Computed values

PET-OMat-S (machine-learned potential) gives Hg2ZnCd3Se6 (P1) an enthalpy of formation of -0.49 eV/atom.
DFT-r2SCAN predicts that monoclinic Ag2HgGeSeS3 (Cm, no. 8) has an enthalpy of formation of -0.28 eV/atom.
PET-MAD-S 1.6 (machine-learned potential) gives trigonal Hf3NbAl2C2 (P3m1, no. 156) an enthalpy of formation of -0.75 eV/atom.
r2SCAN+SOC gives hexagonal ScTa3Zr2 (P-62m, no. 189) an enthalpy of formation of 0.24 eV/atom.
DFT-r2SCAN gives tetragonal La2Ir4CuP3 (P-4m2, no. 115) an enthalpy of formation of -0.97 eV/atom.
DFT (LDA) predicts that tetragonal Ga2AlNSb2 (I-4m2, no. 119) has an enthalpy of formation of 0.36 eV/atom.
DFT-r2SCAN gives tetragonal MnCu2 (I4/mmm, no. 139) an enthalpy of formation of -0.04 eV/atom.
DFT-r2SCAN gives orthorhombic CuAg9 (Pmmm, no. 47) an enthalpy of formation of 0.04 eV/atom.
r2SCAN+rVV10 gives TaMoS4 (Cm) an enthalpy of formation of -1.09 eV/atom.
DFT-r2SCAN predicts that monoclinic Mg7Zn2Al2 (C2/m, no. 12) has an enthalpy of formation of 0.00 eV/atom.
DFT-r2SCAN gives tetragonal Zn4NiAgGa2 (P4/mmm, no. 123) an enthalpy of formation of 0.04 eV/atom.
DFT-r2SCAN gives orthorhombic Hf2N (Pnnm, no. 58) an enthalpy of formation of -1.35 eV/atom.
rVV10 gives an atomically thin sheet of monoclinic PtVMoSe6 (Cm, no. 8) (number of layers: 1) an enthalpy of formation of -0.34 eV/atom.
PET-OMAD-S (machine-learned potential) gives tetragonal MgSn2S2Se (I4/mmm, no. 139) an enthalpy of formation of -0.72 eV/atom.
DFT-r2SCAN gives NbTe (P63/mmc) an enthalpy of formation of -0.17 eV/atom.
DFT-r2SCAN gives Ru4Rh5 (I4/mmm) an enthalpy of formation of 0.02 eV/atom.